First-principles data

formula  space group  system  method  remark  result  measured
BaPd2P  Cmmm  -  r2SCAN  -  hull distance 101 meV/atom; cohesive energy of the solid 4.24 eV per atom; density of states at the Fermi level 0.27 per eV per atom; bare Sommerfeld coefficient 2.60 mJ/(mol K²); density 7.43 g/cm³  -
NiRhY4  C2/c, monoclinic  -  r2SCAN  -  hull distance 68 meV/atom; cohesive energy of the solid 4.83 eV per atom; density of states at the Fermi level 0.93 per eV per atom; bare Sommerfeld coefficient 13.08 mJ/(mol K²); density 5.74 g/cm³  -
K3LiO9Os2  P63/mmc, hexagonal  -  r2SCAN  -  hull distance 0.0 meV/atom; cohesive energy of the solid 4.62 eV per atom; density of states at the Fermi level 0.29 per eV per atom; bare Sommerfeld coefficient 10.2 mJ/(mol K²); density 5.31 g/cm³; spin-orbit-corrected formation energy per atom -1.562 eV per atom  -
amorphous Si81Al13B6 oxide  -  -  r2SCAN+rVV10  a learned potential made the glass  vibrational entropy at 300 K 1.71 k_B per atom; zero-point vibrational energy 105 meV/atom  -
CaInMgSc  F-43m, cubic  -  r2SCAN  -  hull distance 73 meV/atom; cohesive energy of the solid 2.86 eV per atom; density of states at the Fermi level 0.52 per eV per atom; bare Sommerfeld coefficient 4.88 mJ/(mol K²); density 3.68 g/cm³  -
STi2  Pnnm, orthorhombic  -  a learned potential, quasi-harmonic to first order, at constant pressure, without any electrons' part, on a structure that the potential relaxed and DFT didn't  -  constant-pressure heat capacity at 300 K from a machine-learning potential 66.0 J/(mol K)  -
RuOCl2  Immm  at 2 GPa  PBEsol+DMFT  -  electronic specific-heat coefficient γ 2.916 mJ/(mol K²)  -
FO3TiY  C2/m, monoclinic  -  r2SCAN  -  phonon entropy S_ph(50 K) 6.6 J/(mol K); phonon entropy S_ph(100 K) 27.0 J/(mol K); phonon entropy S_ph(200 K) 75.0 J/(mol K); phonon entropy S_ph(298 K) 117.0 J/(mol K); phonon entropy S_ph(600 K) 207.6 J/(mol K); phonon entropy S_ph(1000 K) 280.2 J/(mol K)  -
Ag2BaEuF2Se2  P4mm, tetragonal  -  r2SCAN  -  hull distance 20 meV/atom; cohesive energy of the solid 4.33 eV per atom; density of states at the Fermi level 0.15 per eV per atom; bare Sommerfeld coefficient 2.80 mJ/(mol K²); density 6.89 g/cm³  -
C2GaSTi4  P-6m2, hexagonal  -  PBEsol+DMFT  -  electronic specific-heat coefficient γ 6.064 mJ/(mol K²)  -
Bi12NiO20  C2, monoclinic  -  r2SCAN+U  -  phonon entropy S_ph(50 K) 152 J/(mol K); phonon entropy S_ph(100 K) 366 J/(mol K); phonon entropy S_ph(200 K) 716 J/(mol K); phonon entropy S_ph(298 K) 977 J/(mol K); phonon entropy S_ph(600 K) 1502 J/(mol K); phonon entropy S_ph(1000 K) 1911 J/(mol K)  -
ThGeSe  I4/mmm  -  r2SCAN  -  hull distance 0.0 meV/atom; cohesive energy of the solid 5.57 eV per atom; density of states at the Fermi level 0.16 per eV per atom; bare Sommerfeld coefficient 1.17 mJ/(mol K²); density 8.76 g/cm³; spin-orbit-corrected formation energy per atom -1.446 eV per atom  ThGeSe (phase not stated): density 8.91 g/cm³ (tetragonal, calculated from lattice parameters)
Co2HfSc  P4/mmm, tetragonal  (110)-oriented surface, 4.4 Å thick  PBEsol+DMFT  -  electronic specific-heat coefficient γ 13.572 mJ/(mol K²)  -
Np2Se5  P42/nmc, tetragonal  -  r2SCAN  -  isochoric molar heat capacity at 50 K 79.8 J/(mol K); isochoric molar heat capacity at 100 K 137.9 J/(mol K); isochoric molar heat capacity at 200 K 163.8 J/(mol K); isochoric molar heat capacity at 298 K 169.4 J/(mol K); isochoric molar heat capacity at 600 K 173.6 J/(mol K); isochoric molar heat capacity at 1000 K 174.3 J/(mol K)  -
Ce3InPb2Pt2Rh  Amm2, orthorhombic  -  r2SCAN  -  hull distance 0.0 meV/atom; cohesive energy of the solid 5.02 eV per atom; density of states at the Fermi level 1.08 per eV per atom; bare Sommerfeld coefficient 22.86 mJ/(mol K²); density 11.28 g/cm³; spin-orbit-corrected formation energy per atom -0.925 eV per atom  -
Al2Nb3Pt4  C2/m, monoclinic  -  r2SCAN  -  hull distance 0.0 meV/atom; cohesive energy of the solid 6.31 eV per atom; density of states at the Fermi level 0.34 per eV per atom; bare Sommerfeld coefficient 7.29 mJ/(mol K²); density 13.1 g/cm³; spin-orbit-corrected formation energy per atom -0.834 eV per atom  -
CuMnO8Pu2  Cmmm, orthorhombic  -  r2SCAN  -  hull distance 148 meV/atom; cohesive energy of the solid 5.30 eV per atom; density of states at the Fermi level 0.34 per eV per atom; bare Sommerfeld coefficient 9.6 mJ/(mol K²); density 8.46 g/cm³; spin-orbit-corrected formation energy per atom -2.342 eV per atom  -
Sc3ZrAl8  P3m1  -  r2SCAN  -  hull distance 10 meV/atom; cohesive energy of the solid 4.42 eV per atom; density of states at the Fermi level 0.50 per eV per atom; bare Sommerfeld coefficient 14.3 mJ/(mol K²); density 3.43 g/cm³  -
magnesium hexafluoroantimonate (MgSb2F12)  P-1, triclinic  -  r2SCAN+rVV10  -  isochoric molar heat capacity at 50 K 61 J/(mol K); isochoric molar heat capacity at 100 K 144 J/(mol K); isochoric molar heat capacity at 200 K 246 J/(mol K); isochoric molar heat capacity at 298 K 297 J/(mol K); isochoric molar heat capacity at 600 K 351 J/(mol K); isochoric molar heat capacity at 1000 K 364 J/(mol K)  -
BaInSn  P3m1, trigonal  -  r2SCAN  -  hull distance 28 meV/atom; cohesive energy of the solid 3.24 eV per atom; density of states at the Fermi level 0.42 per eV per atom; bare Sommerfeld coefficient 2.94 mJ/(mol K²); density 5.77 g/cm³; spin-orbit-corrected formation energy per atom -0.678 eV per atom  -
CoGeHNi2  P4/mmm, tetragonal  -  r2SCAN  -  hull distance 39 meV/atom; cohesive energy of the solid 4.17 eV per atom; density of states at the Fermi level 0.23 per eV per atom; bare Sommerfeld coefficient 2.70 mJ/(mol K²); density 8.97 g/cm³  -
Al2B4N3P3  C222, orthorhombic  -  PBEsol  -  lowest zone-center optical phonon frequency (negative if imaginary) 174.8 1/cm; orientation-averaged linear thermal expansion coefficient α_L(300 K) 3.634 ppm/K; thermodynamic Grüneisen parameter γ_th at 300 K 0.797; isobaric heat capacity at 300 K 182.5 J/(mol K); standard entropy at 298.15 K 130.1 J/(mol K)  -
Ca8RhZn2  C2/m, monoclinic  -  r2SCAN  -  hull distance 57 meV/atom; cohesive energy of the solid 2.43 eV per atom; density of states at the Fermi level 0.95 per eV per atom; bare Sommerfeld coefficient 24.5 mJ/(mol K²); density 2.75 g/cm³  -
AuPtTi2  Cmmm, orthorhombic  -  PBEsol+DMFT  -  electronic specific-heat coefficient γ 14.064 mJ/(mol K²)  -